Simulation summary

hexagonal chromium vanadium sulfide Cr2VS3 (P6_3/mcm) | r2SCAN+rVV10 | conventional cell volume: 189.0 Å³ | number of atoms in the cell: 12